Computed values

TaZn$_2$N$_3$ (Cmc2$_1$), point defect N$_{\mathrm{Zn}}$, in equilibrium with the host's decomposition products; r2SCAN with HSE06 band edges; formation energy (charge +3, Fermi level at VBM) 2.63 eV; formation energy (charge +2, Fermi level at VBM) 3.56 eV; formation energy (charge +1, Fermi level at VBM) 4.25 eV; formation energy (charge 0, Fermi level at VBM) 6.08 eV; formation energy (charge -1, Fermi level at VBM) 7.67 eV; formation energy (charge -2, Fermi level at VBM) 10.15 eV
SnCe$_2$Rb$_3$S$_6$ (C2/m); r2SCAN+rVV10; zz component of the Sn electric-field-gradient tensor in its principal axis system -0.45 ×10²¹ V/m²; EFG asymmetry parameter η at the Sn site 0.32
BaCuO$_2$ (barium cuprate) (P3$_1$21); r2SCAN+U; formation energy per atom -1.83 eV atom⁻¹
BiSc$_2$Yb (Cmcm); r2SCAN+rVV10; Yb 5d PDOS at E$_F$ (states/eV/Yb atom) 0.25; Yb 4f PDOS at E$_F$ (states/eV/Yb atom) 0.89; Sc 3d PDOS at E$_F$ (states/eV/Sc atom) 0.60; Bi 6s PDOS at E$_F$ (states/eV/Bi atom) 0.004; Bi 6p PDOS at E$_F$ (states/eV/Bi atom) 0.081
LiYSeTe (R3m); PBEsol; formation energy per atom -1.50 eV atom⁻¹
NbCoSn (F-43m), (331) surface, no spin; r2SCAN (remark: may be polar); surface energy σ 2.37 J m-2
Nb$_6$TaZr (Amm2), shear strain of +2.4% between the [001] and [010] directions; PBEsol+DMFT; long-time d-shell moment in the paramagnet (maximum over sites) 0.173 μ_B; largest instantaneous d-shell moment m$_{inst}$ 1.755 μ_B; quasiparticle mass enhancement 1.097
Ga$_2$RuZr$_6$ (P$\bar{6}$2m); LDA; D(E) averaged from about 0.2 eV below to about 0.2 eV above E$_F$ 0.950 states/eV per atom
C10H13BiCl2O2 (P-1); r2SCAN+rVV10; energy spacing of the two uppermost valence bands 0.09 eV
Cu$_4$LuLa$_3$O$_4$ (I4mm); r2SCAN; lowest optical phonon frequency at Γ (imaginary shown as negative) -57.30 cm^-1
InAuBa$_2$ (P4/mmm); r2SCAN; imaginary part of the dielectric constant due to interband transitions at 0.5 eV 59; imaginary part of the dielectric constant due to interband transitions at 0.75 eV 36; imaginary part of the dielectric constant due to interband transitions at 1 eV 24; imaginary part of the dielectric constant due to interband transitions at 1.25 eV 20; imaginary part of the dielectric constant due to interband transitions at 1.5 eV 15; imaginary part of the dielectric constant due to interband transitions at 2 eV 11
CuIr$_3$Mg$_4$ (I4/mmm); r2SCAN; imaginary part of the dielectric constant due to interband transitions at 3 eV 8.3; imaginary part of the dielectric constant due to interband transitions at 5 eV 6.3
Al$_3$Ba (P6$_3$/mmc); r2SCAN; 450 nm reflectance 55 %; 550 nm reflectance 54 %; 633 nm reflectance 57 %; 650 nm reflectance 57 %
HfTeO$_4$ (Pna2$_1$); r2SCAN; formation energy per atom -2.30 eV atom⁻¹
AlInO$_3$ (R3c), -1% biaxial strain parallel to (0001); PBEsol (remark: without LO-TO splitting); ω$_{max}$(Γ) 689 cm^-1
Pb2HfO4 (I4/mmm); rSCAN; mean atomic volume 15.2 Å^3/atom
GaFeBi$_2$O$_6$ (Cm); HSE06; ε$_{inf}$ 5.22; index of refraction (n) 2.29; n$_{max}$ − n$_{min}$ 0.180; sub-gap reflectivity R 0.153; electronic polarisability 18.6 Å³ per formula unit
ScMgPt2 (P4/mmm); r2SCAN; modulus of rigidity 49.8 GPa; modulus of elasticity in tension 134 GPa; Poisson's ratio σ 0.34; ρ 11.5 g/cc; bulk modulus 143 GPa; elastic anisotropy (universal index) 2.2
Al$_2$Ba$_3$S$_6$(001) slab (C2/c), Ba termination above S, from the bulk band edges; r2SCAN+rVV10; surface ionization potential (IP) 5.28 eV
Y3Ni on amorphous SiO2; r2SCAN with HSE06 band edges (remark: a learned potential made the glass; doubtful); Schottky barrier to the valence band 5.958 eV
galena (lead sulfide); r2SCANh; K$_0$ 60 GPa; vs experiment: bulk modulus 59.3 GPa (galena, single crystal, 298 K, from single-crystal elastic constants)
LiNb$_3$O$_8$ (lithium triniobate) (Cm); r2SCAN; wavenumber of the most intense Raman band 135 cm^-1; integrated intensity of the strongest Raman line as a percentage of the total 18; scattering efficiency of the most intense Raman band 410 ×10⁻⁹ per cm per sr; Raman efficiency summed over all modes 2300 ×10⁻⁹ per cm per sr; Tr(ε$_∞$)/3 4.52
Cs$_2$SiSeS$_2$ (C2/m); r2SCAN+rVV10; energy spacing of the two uppermost valence bands 0.00 eV
YScC3N6 (Cm); r2SCAN; length of lattice vector a 13.93 Å; unit cell dimension b 3.660 Å; cell length c 5.146 Å; ρ 3.229 g/cc; nearest-neighbor distance averaged over all atoms 1.412 Å; lattice angle β of the conventional cell 95.62 deg
TlCoTiS3 (P21/m); r2SCAN; unsigned on-site spin magnetic moment (Co, w/ SOC) 1.74 μ_B; unsigned on-site spin magnetic moment (Ti, w/ SOC) 0.15 μ_B
Zn$_3$NiCa$_3$ (C2/m); r2SCAN; zz component of the Ni electric-field-gradient tensor in its principal axis system -1.28 ×10²¹ V/m²; EFG asymmetry parameter η at the Ni site 0.09; abs(C$_Q$) for Ni 5.01 MHz; highest Ni NQR frequency 2.51 MHz
Sr$_3$SbAs$_2$ (P$\bar{6}$2m); r2SCAN+rVV10 shifted to the HSE06 gap; theoretical absorption onset relative to the band gap 1.41 eV; threshold energy for direct absorption of 10 per micrometer 1.90 eV; ideal solar cell efficiency for a 0.5 μm thick absorber with direct absorption only 2.6 %
wurtzite AlN (P63mc), Be on Al's site next to Ca on Al's site; HSE06 (remark: the host may rearrange around Be_Al–Ca_Al(+1)); defect magnetic moment μ in the q = +1 state 1 μ_B
Ba4AuGa (P4/mmm); LDA (VWN) (remark: doubtful); D(E) averaged from about 0.2 eV below to about 0.2 eV above E$_F$ 1.080 states/eV per atom
Pt$_2$Co (I4/mmm); r2SCAN; formation energy per atom -0.15 eV atom⁻¹
CoLiF$_4$ (P2$_1$/c), temp. 300 K; r2SCAN+U; median mean free path Λ of thermal energy carriers 7.4 nm; v$_{median}$ of heat-carrying phonons 2.8 km s⁻¹; median lifetime of the phonons responsible for heat conduction 2.4 ps
MoHfN$_2$ (Pnma); r2SCAN; 11 component of the elastic stiffness tensor in Voigt notation 555 GPa; 12 component of the elastic stiffness tensor in Voigt notation 128 GPa; 13 component of the elastic stiffness tensor in Voigt notation 220 GPa; 22 component of the elastic stiffness tensor in Voigt notation 569 GPa; 23 component of the elastic stiffness tensor in Voigt notation 206 GPa; 33 component of the elastic stiffness tensor in Voigt notation 530 GPa